DFT results

Task: estimate the r2SCAN result for C on O's site in amorphous Nb2O5 (mean over sites, Fermi level at the valence band's top, against graphite and O2 molecules) (remark: the same calculation in HSE06 failed its lab check; a learned potential made the glass).
Answer: formation energy in charge state +2 1.26 eV, formation energy in charge state +1 3.95 eV, formation energy in charge state 0 6.28 eV, formation energy in charge state -1 9.50 eV and formation energy in charge state -2 12.15 eV

Task: estimate the HSE06 result for Fᵢ in glassy Sr₀.₂Ti₀.₂O₀.₆ (mean over sites, Fermi level at the valence band's top, against F2 molecules) (remark: this method failed its lab check; a learned potential made the glass).
Answer: formation energy in charge state 0 -1.79 eV and formation energy in charge state -1 -0.70 eV